At the PET-OMat-S (machine-learned potential) level, Ni2Ti2Si (Immm) shows a unit cell volume of 135.9 Å³, a number of formula units Z of 2 and a volume per atom of 13.59 Å³.
At the SevenNet-l3i5 (machine-learned potential) level, PbGaZr4C2 (P-6m2) shows a volume of the unit cell (Z = 1) of 143.7 Å³.
According to r²SCAN+rVV10, SnNiPd (P4/nmm) has a volume of the unit cell of 94.14 Å³ and a number of atoms in the cell of 6.
According to PBEsol, MnCoFe2B4 (Pm) has a volume of the conventional unit cell (8 atoms) of 62.24 Å³ and a volume per atom of 7.780 Å³.
According to r²SCAN, Sn3Ge2Si7 (Cm) has a volume of the unit cell (24 atoms) of 569.9 Å³.
At the r²SCAN+rVV10 level, Mg2HgTe3 (Cc) shows a unit cell volume of 811.2 Å³ and a number of atoms in the cell of 24.
At the PBEsol level, Al8Ga4PtPdLa2 (I4/mmm) shows a cell volume of 594.8 Å³ and a number of formula units Z of 2.
At the r²SCAN level, AlMgCaPN4 (P31) shows a unit-cell volume (Z = 3) of 274.1 Å³.
According to r²SCAN, SnPd2Mg8 (Imm2) has a conventional cell volume (Z = 2) of 441.8 Å³.
At the r²SCAN+rVV10 level, U2Fr2S5 (Cmce) shows a unit-cell volume (Z = 4) of 1015 Å³.
At the r²SCAN level, TiTaN (P3m1) shows a cell volume of 38.34 Å³ and a number of atoms in the cell of 3.
According to r²SCAN+rVV10, TiCu3CsSe4 (P21/m) has a unit cell volume of 431.8 Å³ and a number of formula units Z of 2.